First-principles data

Compound; Symmetry; Theory; Result
orthorhombic LiBaNpSe3; Cmcm; r2SCAN+rVV10; "abs(CQ) for Ba 13.9 MHz; highest pure quadrupole resonance frequency of barium 7.60 MHz"
tetragonal Ba4La2Cu2O9; P-4n2; r2SCAN+U; "abs(CQ) for La 33.0 MHz; highest pure quadrupole resonance frequency of lanthanum 7.07 MHz; EFG Vzz (Cu) -8.85 ×10²¹ V/m²; EFG asymmetry parameter η at the Cu site 0.07; abs(CQ) for Cu 47.1 MHz; highest pure quadrupole resonance frequency of copper 23.5 MHz"
NaCaRh4Ge4; P4/mmm; r2SCAN; "abs(CQ) for Ca 2.31 MHz; highest pure quadrupole resonance frequency of calcium 0.496 MHz; EFG Vzz (Rh) 1.40 ×10²¹ V/m²; EFG asymmetry parameter η at the Rh site 0.01"
hexagonal Zr3NiRhPdAl3; P-6; r2SCAN; "abs(CQ) for Pd 260 MHz; highest pure quadrupole resonance frequency of palladium 77.9 MHz; EFG Vzz (Al) 0.94 ×10²¹ V/m²; EFG asymmetry parameter η at the Al site 0.65; abs(CQ) for Al 3.32 MHz; highest pure quadrupole resonance frequency of aluminum 0.931 MHz"
LiTl3Zr2Se6; C2/m; r2SCAN+rVV10; "abs(CQ) for Zr 4.29 MHz; highest pure quadrupole resonance frequency of zirconium 1.27 MHz"
AlAsS4; I222; r2SCAN+rVV10; "abs(CQ) for As 3.33 MHz; highest pure quadrupole resonance frequency of arsenic 1.66 MHz; EFG Vzz (S) 20.7 ×10²¹ V/m²; EFG asymmetry parameter η at the S site 0.48; abs(CQ) for S 34.7 MHz; highest pure quadrupole resonance frequency of sulfur 18.0 MHz"
hexagonal Zr2AsP; P6_3/mmc; r2SCAN; "abs(CQ) for As 6.48 MHz; highest pure quadrupole resonance frequency of arsenic 3.24 MHz; EFG Vzz (P) 0.75 ×10²¹ V/m²; EFG asymmetry parameter η at the P site 0.00"
monoclinic TlFeVS3; P2_1/m; r2SCAN; "abs(CQ) for V 3.82 MHz; highest pure quadrupole resonance frequency of vanadium 0.783 MHz"